Calculated properties

Within HSE06, Ag3InAl2Se6 (space group I-4) (pressurized to 6 GPa) is found to have a computed E_g of 2.03 eV.
Rh5Bi8(10-1) (space group P-1) was studied in r²SCAN+rVV10, where its electron work function equals 4.27 eV.
SnHfSi2O8 (space group Cmmm) (at the lattice parameters of SnGeSi2O8) was studied in HSEsol, where its computed E_g equals 5.40 eV.
Within r²SCAN+rVV10, glassy As50Te42Se8 (remark: a learned potential made the glass; this method failed its lab check; its conductivities tend to be low) is found to have a vibrational thermal conductivity at 600 K in the Allen–Feldman model of 0.136 W/m·K.
Within r²SCAN+rVV10 with HSE06 band edges, Fe_Al in Sr3AlP3 (space group Cmce) is found to have a zero-phonon energy for hole capture at a centre of charge -1 of 1.42 eV, a relaxation energy E_rel (hole capture, initial charge -1) of 0.35 eV, a mean phonon energy of the q → q + 1 hole-capture transition with q = -1 of 31 meV, a S (Huang–Rhys, lower bound) for h⁺ capture at q = -1 of 11.2, a classical barrier ΔE_b for non-radiative hole capture in the -1 charge state of 0.81 eV and an emission peak energy for radiative hole capture in charge state -1 of 1.07 eV.
Rh3AsP (space group I2_12_12_1) (+0.8% (100) biaxial strain) was studied in HISS, where its mean density of states in a window of roughly ±0.2 eV centred on E_F equals 0.312 states/eV per atom, its E_strain equals 2.043 meV per atom and its average in-plane stress (σ_xx + σ_yy)/2 (tensile > 0) equals 2.873 GPa.
Within r²SCAN shifted to the HSE06 gap, Ba2Bi2CuMgF14 (space group C2/c) is found to have a long-wavelength refractive index of 1.56, a high-frequency dielectric constant of 2.43, an index of refraction at 589 nm of 1.57, a long-wavelength birefringence of 0.005, a birefringence Δn at 589 nm of 0.005 and an Abbe number V_d of 76.
Within r²SCAN with spin–orbit coupling, holes in BaSr2AsN (space group P4/mmm) (remark: The undoped crystal's own electrons and holes change the coefficient by 10 μV/K or more up to 10¹⁹ per cm³ at 300 K, up to 10²⁰ at 600 K and up to 10²⁰ at 900 K, and the second set's often at heavier doping and lower temperature too. Those values, of which some even have their sign reversed, hang on the gap, and on giving electrons and holes the same relaxation time. r2SCAN usually makes a gap too narrow. HSE06 gives these bands a gap of 0.50 eV) is found to have a highest power factor normalised by the relaxation time at 300 K of 10 ×10¹⁰ W/(m K² s), a highest power factor normalised by the relaxation time at 600 K of 31 ×10¹⁰ W/(m K² s) and a highest power factor normalised by the relaxation time at 900 K of 54 ×10¹⁰ W/(m K² s).